* MnFeB8 in P2/m: r2SCAN (remark: another spin order may be lower) total magnetic moment per formula unit 0.52 μB
* Mn15Si17O48 in P1: r2SCAN+U (remark: the magnetic order is undecided) total magnetic moment per formula unit 5.00 μB
* ZrNb3 in Cmme: r2SCAN total magnetic moment per formula unit 0.00 μB
* RbMgZnF6 in Imma: r2SCAN total magnetic moment per formula unit 1.00 μB
* Li4VCl6F in F-43m: r2SCAN+U (remark: the magnetic order is undecided) total magnetic moment per formula unit 2.00 μB
* iron monoboride (FeB) in Cmcm: rVV10+SOC total magnetic moment per formula unit 1.4 μB
* Cs4SnTe2Se in Cm: r2SCAN+rVV10 total magnetic moment per formula unit 0.00 μB
* ScNi2In in Fm-3m: r2SCAN total magnetic moment per formula unit 0.00 μB